Calculated properties

Mn2LaAsN [Cmcm]; DFT (r2SCAN); bulk modulus 102 GPa